BeZnO2 (space group Pna21) by r²SCAN+rVV10 => conventional cell volume 142.9 Å³, number of formula units Z 4, volume per atom 8.930 Å³
Ti4C3Bi (space group P63/mmc) by r²SCAN => cell volume 206.7 Å³, number of formula units Z 2, volume per atom 12.92 Å³
ordered Rb2S0.5Se0.5 (space group R-3m) by r²SCAN+rVV10 => cell volume (hexagonal axes) 723.5 Å³, number of atoms in the cell 18
LiIrGa3 (space group R-3m) by GGA-PBE => cell volume (hexagonal axes) 295.2 Å³, number of atoms in the cell 15
MgCr2O4 (magnesium chromite) (space group Cmcm) by vdW-DF3-opt2 => cell volume (28 atoms) 259.6 Å³
Au2S (gold(I) sulfide) (space group Pn-3m) by r²SCAN => cell volume 146.9 Å³, number of atoms in the cell 6
GaInSc2Se6 (space group R3) by LDA => volume of the conventional unit cell (hexagonal axes, 30 atoms) 696.6 Å³
ordered W0.5Mo0.5O3 (space group Pmma) by GGA-PBE => unit cell volume 231.2 Å³, number of atoms in the cell 16
kesterite copper cadmium germanium sulfide by PET-OMat-S (machine-learned potential) => volume of the unit cell (Z = 2) 325.7 Å³
C13H12BrF3O2 (space group P21) by r²SCAN+rVV10 => cell volume V (62 atoms) 628.7 Å³
Ga3Pd2Ca3Ge (space group P-62m) by r²SCAN => volume of the unit cell 184.0 Å³, number of atoms in the cell 9, volume per atom 20.45 Å³
SiGe (space group Pm) by Tersoff (force field) => unit cell volume 170.2 Å³, number of formula units Z 4, volume per atom 21.27 Å³